DFT results

formula & symmetry & functional & Sn-site V$_{zz}$ [×10²¹ V/m²] & η$_Q$(Sn) \\
\hline
Pt3Sn2Sb & Cmcm & r²SCAN & 7.56 & 0.13 \\